Ta2Pd3S8 in P-3m1
functional: r2SCAN+SOC
effective mass of electrons: 1.29 mₑ

BaRbP in F-43m
functional: vdW-DF-cx
effective mass of electrons: 0.25 mₑ